| Compound | Symmetry | Method | Remark | B/G | Longitudinal speed of sound [km s⁻¹] | Transverse elastic wave velocity vt [km s⁻¹] | vm [km s⁻¹] | θD [K] | Theoretical minimum κL [W m-1 K-1] |
|---|---|---|---|---|---|---|---|---|---|
| tetragonal potassium platinum chloride (K2PtCl4) | P4/mmm | r2SCAN+rVV10 | - | 1.70 | 2.98 | 1.71 | 1.90 | 186 | 0.39 |
| monoclinic Pd5Bi4 intermetallic | C2/m | DFT (r2SCAN) | metallic, and in good metals electrons carry most of the heat | 5.02 | 3.35 | 1.33 | 1.50 | 163 | 0.44 |
| cubic Cs2SiF6 | Fm-3m | DFT (r2SCAN) | - | 2.78 | 2.76 | 1.36 | 1.53 | 169 | 0.42 |
| BaPdO3 | P63cm | DFT (r2SCAN) | - | 2.01 | 4.45 | 2.43 | 2.72 | 327 | 0.85 |
| calcium-ferrite-type CaGa2O4 | Pnma | DFT (r2SCAN) | - | 1.85 | 7.62 | 4.27 | 4.75 | 651 | 1.9 |
| Ca2ZnAsP | Cmc21 | DFT (r2SCAN) | - | 1.54 | 5.36 | 3.16 | 3.50 | 367 | 0.81 |
| orthorhombic yttrium magnesium boride (YMgB) | Cmcm | DFT (r2SCAN) | metallic, and in good metals electrons carry most of the heat | 1.32 | 5.73 | 3.52 | 3.88 | 431 | 0.99 |
| Lu2MgSe4 | Fd-3m | r2SCAN+rVV10 | - | 2.73 | 3.84 | 1.91 | 2.14 | 214 | 0.48 |